Computed values

- ZnPt6Cr in P4/mmm: DFT-r2SCAN cell volume per atom 14.8 Å3/atom
- SmNdNa2S4 in P2/m: DFT-r2SCAN (remark: 4f levels left out) energy above the ground-state hull 1 meV per atom, ρ 4.04 g/cc
- RuGaO4 in P2_1/c: DFT-r2SCAN ρ 6.29 g/cc, energy of cohesion 4.88 eV/atom
- CsErGeTe3 in P21/m: r²SCAN+rVV10 formation energy -1.11 eV/atom
- Mn7Si2B6 (114) surface in I-4m2: DFT-r2SCAN surface energy 2.18 J/m²
- Ge2SeS in P2_1/m: r²SCAN+rVV10 monolayer thickness t (top to bottom atomic plane) 2.60 angstrom, bulk interlayer spacing 5.36 angstrom, closest interlayer contact distance 3.29 angstrom
- Mg7In2Ga in P3m1: DFT-r2SCAN mean Bader basin volume V_Bader of Mg 8.9 Å3, mean Bader basin volume V_Bader of In 58.9 Å3, mean Bader basin volume V_Bader of Ga 52.7 Å3
- Sr3CoO5 in I4/mcm: r²SCAN+U conduction-band effective mass 49.00 mₑ
- Zn2Ag2Ca3P4 in P-3m1: DFT-PBEsol elastic stiffness constant C33 97.11 GPa, elastic stiffness constant C44 35.75 GPa, νH 0.269, polycrystalline longitudinal sound velocity 5.205 km s⁻¹, polycrystalline shear wave velocity 2.926 km s⁻¹, Debye temperature (elastic) 359.2 K
- GaFe14Ge in Cmmm: r²SCAN+DMFT at 600 K with a fixed double counting, paramagnetic gap in the paramagnetic DMFT spectral function 0.0 eV, largest instantaneous local magnetic moment along one axis from DMFT 2.52 μB, largest persistent on-site moment along one axis in the paramagnetic DMFT solution 2.16 μB
- Cd4S3Se in Pmn2_1: DFT-r2SCAN formation energy -0.78 eV/atom
- KPHSe3 in C2/m: r²SCAN+rVV10 EFG tensor eigenvalue Vzz for H 0.36 ×10²¹ V/m², asymmetry parameter of the electric field gradient at H 0.25, magnitude of e²qQ/h at the H site 0.025 MHz, highest-frequency H NQR line 0.020 MHz
- ZrCu2Ba2S5 in C2/m, electron carriers: r²SCAN+SOC (remark: The undoped crystal's own electrons and holes change the coefficient by 10 μV/K or more up to 10¹⁹ per cm³ at 600 K and up to 10²⁰ at 900 K, and the second set's often at heavier doping and lower temperature too. Those values hang on the gap, and on giving electrons and holes the same relaxation time. r2SCAN usually makes a gap too narrow. HSE06 gives these bands a gap of 0.95 eV) Seebeck coefficient S at T = 300 K and doping concentration 1e+18 cm⁻³ -472 μV K⁻¹, Seebeck coefficient S at T = 300 K and doping concentration 1e+19 cm⁻³ -280 μV K⁻¹, Seebeck coefficient S at T = 300 K and doping concentration 1e+20 cm⁻³ -122 μV K⁻¹, Seebeck coefficient S at T = 300 K and doping concentration 1e+21 cm⁻³ -35 μV K⁻¹
- Be3ZnSe4 in P-43m, vacancy on the selenium sublattice (V_Se): r²SCAN with HSE06 band edges (remark: further charges may be stable) charge-state transition level (2+/0) referenced to the VBM 1.44 eV, charge-state transition level (2+/0) under the CBM 2.12 eV, acceptor ionization energy (0/-) 2.81 eV, charge-state transition level (0/-) under the CBM 0.75 eV, charge-state transition level (-/2-) referenced to the VBM 3.19 eV, charge-state transition level (-/2-) under the CBM 0.36 eV
- IrRhTi2 in Cmmm: DFT-r2SCAN interband ε2 at 3 eV 23, interband ε2 at 5 eV 13
- SrSc2O4 in Ama2: DFT-PBEsol hole conductivity effective mass (directional harmonic mean) 4.846 mₑ
- Sn2SiGe3Se12 in P1: MACE-MPA-0 (machine-learned potential) formation energy -0.28 eV/atom
- In3Pt4Mg in I4/mmm: DFT-r2SCAN real part of the relative permittivity at 633 nm -10, ε″(633 nm) 11
- Cmc2_1 Zn2PN3(100) with a P4_2/mnm MoO2(100) overlayer: r²SCAN+rVV10 shortest nearest-neighbour distance across the interface 1.99 angstrom, interfacial dipole 1.52 eV
- BiCdAg in C2/m, in the AgZnBi lattice: MACE-MPA-0 (machine-learned potential) (remark: without LO-TO splitting) highest Γ-point phonon frequency 164 cm-1
- FeP2O7 in Cc: r²SCAN+U density of states effective mass for electrons 13 mₑ, effective density of states in the conduction band at 300 K 1.2e+21 cm^-3, gap to the next-higher conduction band in the same spin channel 0.00 eV, valence-band hole effective mass 7.4 mₑ, mh* (DOS) 8.4 mₑ, effective density of states in the valence band at 300 K 6.1e+20 cm^-3
- HfO2, Ti_i diffusion, monoclinic, q = +2: DFT-r2SCAN (remark: If the spin changes on the way, to 2 unpaired electrons, the barrier in r2SCAN could be as low as 2.66 eV; If the spin changes on the way, to 2 unpaired electrons, the barrier in HSE06 could be as low as 2.61 eV; this method missed its lab check) ΔEm ([1 0 1] direction) 2.81 eV
- Li5NaAt6 in C2/m: r²SCAN+rVV10 EFG tensor eigenvalue Vzz for Na 0.054 ×10²¹ V/m², asymmetry parameter of the electric field gradient at Na 0.40, magnitude of e²qQ/h at the Na site 0.135 MHz, highest-frequency Na NQR line 0.070 MHz
- InAgSiS4 in I-4: HSE06 with spin-orbit coupling calculated E_gap 2.90 eV